rock-salt strontium telluride (space group Fm-3m), under an applied pressure of 2 GPa / PBE / harmonic average of the effective mass of holes over crystal directions 0.345 m_0
B4 zinc(II) oxide / PBEsol / lowest zone-centre optic mode frequency (negative when imaginary) 94.81 cm⁻¹ / lattice thermal conductivity (κxx + κyy + κzz)/3 at 300 K 47.16 W m⁻¹ K⁻¹ / κL perpendicular to c at 300 K 44.97 W m⁻¹ K⁻¹ / lattice thermal conductivity κL along c at 300 K 51.52 W m⁻¹ K⁻¹ / mean phonon thermal conductivity κph at 300 K, excluding phonon-isotope scattering 52.48 W m⁻¹ K⁻¹; vs lab value: thermal conductivity = 60 W/(m K) (wurtzite, 300 K), thermal conductivity = 60 W/(m K) (wurtzite, in the basal plane), thermal conductivity = 54 W/(m K) (single crystal, along c, 300 K)
ordered HgS0.5Se0.5 (space group P3m1) / PET-OMAD-S (machine-learned potential) / isotropic shear modulus μ (Hill approximation) 13.74 GPa / Young's modulus (Voigt–Reuss–Hill average) 37.98 GPa / C11 71.97 GPa / C12 47.33 GPa / C13 39.34 GPa / C33 85.45 GPa
TiH2(BH4) (space group Pban) / r²SCAN+D4 / E_f -0.16 eV per atom
GaAl3P3As (space group Pmm2), Hg substituting for Ga, 1 in 4 / PBEsol+D3(BJ) (remark: doubtful: it includes the strain energy of another functional's geometry) / energy of substitution 1.78 eV
CuNbO3 (space group R3c) / r2SCAN (remark: without LO-TO splitting) / ω_max(Γ) 800 cm⁻¹
B2 IrAl (space group Pm-3m) / PBEsol / electrical resistivity at 300 K 3.4 micro-ohm cm
BaLaScO4 (space group Cmcm) / PBE / E_f -3.26 eV per atom
bismuth(III) telluride (Bi2Te3) (space group Immm) / r²SCAN+rVV10 / net magnetization 0.00 μ_B/atom
rock-salt barium monoxide, (1 1 0) slab, film thickness 9.8 Å / AM05 / surface energy γ 0.95 J/m2
BaCuP (space group P6_3/mmc) / PBE / computed energy gap 0.00 eV
BeNaP (space group Pnma) / LAK / computed min. direct gap 2.32 eV
Al2NiRu (space group P4/mmm), (001) plane strained biaxially by +3% / PBEsol / out-of-plane strain normal to (001) -1.945 %
CuLiO2 (space group Pmmn) / r2SCAN / net magnetization 0.00 μ_B/atom
AgPb (space group P4/mmm) / PBEsol / density 11.44 g/cc / nearest-neighbor distance averaged over all atoms 3.104 Å / average distance between Pb and its 12 nearest neighbours 3.222 Å / average distance between Ag and its 12 nearest neighbours 3.222 Å
As2I2La2Mg (space group R-3m) / PBE / computed min. direct gap 1.25 eV
Ba (space group Im-3m), at 3 GPa / PBEsol (remark: doubtful) / mean linear expansion coefficient α at 300 K -0.652 10⁻⁶/K / overall Grueneisen parameter (T = 300 K) -0.034; vs lab value: Ba (Im-3m) at ambient pressure: linear thermal expansion coefficient = 18.8 10⁻⁶/K (298 K), Grüneisen parameter = 0.9 (298 K, approximate)
Ir3InPbS2 (space group R-3m) / PBE / computed energy gap 0.21 eV
GeMnY (space group P6_3/mmc) / r2SCAN / net magnetization 0.00 μ_B/atom
GaTiVZn (space group F-43m) / r2SCAN / E_f -0.20 eV per atom
PdPtSi2 (space group Pmn2_1) / PBE / distance from Si to its farthest first-shell neighbor 2.862 Å
CdInSr (space group P6_3/mmc) / r2SCAN / density 5.89 g/cc / cohesive energy 2.25 eV per atom / density of states at the Fermi level 0.41 per eV per atom
spinel magnesium scandium selenide / r²SCAN+rVV10 / E_f -1.83 eV per atom
Na4SiSe4 (space group P-421c) / r²SCAN+rVV10 / density 3.25 g/cc / decomposition energy (negative if stable) 16 meV per atom / cohesive energy 3.36 eV per atom